Calculated properties

intermetallic Li5Ba (space group P6/mmm, #191) / DFT-PBEsol / density: 1.69 g/cm³ / states at Fermi level: 0.83 per eV per atom